Within r2SCAN+U, Cs7 F15 Fe4 (P21/c) is found to have an average Cs Bader charge of 0.91 e, an average Fe Bader charge of 1.56 e and an average F Bader charge of -0.84 e.
A Si vacancy defect in Bi2 O9 Si3 (P63/m) was studied in r2SCAN with HSE06 band edges, where its acceptor ionization energy (-1/0) equals 1.83 eV, its acceptor level (-1/0) below Ec equals 3.26 eV, its double acceptor level (-2/-1) above Ev equals 1.97 eV, its double acceptor level (-2/-1) below Ec equals 3.12 eV, its transition level (-4/-2) above Ev equals 2.92 eV and its transition level (-4/-2) below Ec equals 2.17 eV.
Au1 Cu2 Ge4 (C2/m) was studied in r2SCAN, where its bandgap calculated with spin–orbit coupling (SOC) equals 0.00 eV.
Within HSE06, VMnIn (I4mm) is found to have a lowest zone-centre optic mode frequency (negative when imaginary) of 159.1 cm-1.
Within r2SCAN with spin–orbit coupling, LaTi2Fe9 (R-3m) is found to have an orbital moment per Ti atom (M ∥ a) of -0.021 μB.
Within HSE06, an O vacancy defect in amorphous aluminum-hafnium-oxygen (25 at.% Al, 12.5 at.% Hf and 62.5 at.% O) (remark: this method missed its lab check; a learned potential made the glass) is found to have a standard deviation of the vertical +2 → +1 trap level above the valence band edge, taken over sites of 0.28 eV, a standard deviation of the vertical +1 → +2 trap level above the valence band edge, taken over sites of 0.40 eV, a standard deviation of the vertical +1 → 0 trap level above the valence band edge, taken over sites of 0.25 eV, a standard deviation of the vertical 0 → +1 trap level above the valence band edge, taken over sites of 0.53 eV, a standard deviation of the vertical -1 → 0 trap level above the valence band edge, taken over sites of 0.35 eV and a standard deviation of the vertical -2 → -1 trap level above the valence band edge, taken over sites of 0.65 eV.
Within a dielectric-dependent hybrid with spin–orbit coupling, Sr0.5Pb0.5Zr0.5Hf0.5O3/KNbO3, (001) orientation, at the in-plane lattice constant of KNbO3 (remark: this method failed a lab check: barrier for electrons) is found to have a conduction band step from Sr0.5Pb0.5Zr0.5Hf0.5O3 to KNbO3 of -1.831 eV.
Ba1 F7 Mo1 (P21/m) was studied in r2SCAN+U, where its ΔEf equals -3.23 eV atom⁻¹.
Within PET-OMat-S (machine-learned potential), Ga2 Ir3 La3 (Cmcm) (remark: without LO-TO splitting) is found to have a highest phonon wavenumber at q = 0 (without LO–TO splitting) of 187 cm-1.
O4 Si1 Zn2 (I-42d) was studied in r2SCAN, where its Kurtz–Perry effective second-harmonic generation coefficient dKP equals 0.19 pm/V, its maximum second-order NLO coefficient d for co-polarized fundamental and SH waves equals 0.25 pm/V and its Miller's delta equals 0.017 pm/V.
Rh1 Sc1 Si2 (Pnma) was studied in r2SCAN, where its frequency-pressure slope of the highest phonon mode equals 4.2 cm-1/GPa, its Gruneisen parameter of the highest phonon mode equals 1.51, its minimum mode Grüneisen parameter for frequencies at or above 50 cm-1 equals 1.06 and its bulk modulus equals 150 GPa.
Within r2SCAN shifted to the HSE06 gap, Ba2 O10 Ru3 (C2/m) is found to have a calculated onset energy in excess of the band gap Eg of 0.07 eV, a direct absorption onset at α = 10 μm⁻¹ of 1.95 eV, a direct absorption coefficient at 589 nm of 27 per μm and a maximum theoretical PV efficiency for a 0.5-micrometer-thick absorber (direct absorption only) of 30.7 %.
Bi1 Ca2 O6 Sn1 (R3) was studied in HSE06, where its near-Fermi-level density of states (DOS, window half-width ≈ 0.2 eV) equals 0.183 states/eV per atom.
A neutral K interstitial in F3 Ge1 K1 (P21/m) (30 atoms per supercell) was studied in r2SCAN, where its total magnetic moment per cell equals 0.999 μB and its largest on-site spin moment equals 0.081 μB.
Within PBEsol, Al1 Pd2 Ta1 (P4/mmm) ((001)-plane biaxial strain: -1%) is found to have a lowest zone-centre optic mode frequency (negative when imaginary) of 116.2 cm-1.
Within r2SCAN, Bi1 O4 Y1 (C2/c) is found to have an Y rms displacement from equilibrium along a, ⟨u_a²⟩^(1/2), at 298 K of 0.066 angstrom, an rms displacement u_rms of Y along [010] at T = 298 K of 0.067 angstrom, an Y c-axis RMS displacement at 298 K of 0.070 angstrom, a Bi rms displacement from equilibrium along a, ⟨u_a²⟩^(1/2), at 298 K of 0.061 angstrom, an rms displacement u_rms of Bi along [010] at T = 298 K of 0.068 angstrom and a Bi c-axis RMS displacement at 298 K of 0.057 angstrom.
Within r2SCAN, Lu11 O24 Y5 (C2) (remark: signs depend on the cell's orientation) is found to have an e14 of 0.00 C/m², an e16 of -0.02 C/m², an e21 of -0.02 C/m², an e22 of -0.01 C/m², an e23 of -0.02 C/m² and an e25 of 0.00 C/m².
Au2 Ba8 Pt1 Zn1 (P2/m) was studied in r2SCAN, where its EFG asymmetry (Zn) equals 0.98, its modulus of the zinc nuclear quadrupole coupling e²Qq/h equals 5.27 MHz and its max. NQR freq. (Zn) equals 1.40 MHz.
Within r2SCAN+rVV10, Au1 F1 Rb2 (Pnma) is found to have an E_above_hull of 77 meV atom⁻¹, a cohesive energy of 3.10 eV atom⁻¹, a mass density of 5.26 g/cm3 and an E_form (SOC) of -1.477 eV atom⁻¹.
Within r2SCAN, CaSc3Pt8 (R3m) is found to have a DOS at the Fermi level of 0.60 per eV per atom.
K4Na2SbAs (P-6m2) was studied in HSE06, where its calculated band gap Eg equals 0.81 eV.
Within r2SCAN, Ga4 La1 (I4/mmm) is found to have a shear modulus G of 21.4 GPa, an E of 58.4 GPa, a Poisson coefficient of 0.37, a mass density of 6.78 g/cm3, a bulk modulus −V(∂P/∂V) of 72.2 GPa and a universal elastic anisotropy index of 14.
Within PET-MAD-S 1.6 (machine-learned potential), Cd3 Hg2 S2 Te3 (Imm2) (lattice fixed to that of Hg2Zn3S2Te3) (remark: without LO-TO splitting) is found to have a highest phonon wavenumber at q = 0 (without LO–TO splitting) of 303 cm-1.
Within r2SCAN+rVV10, Hg3 Se2 Te1 (Cc) (remark: may be too low, without LO-TO splitting) is found to have an upper limit of the phonon spectrum of 176 cm-1.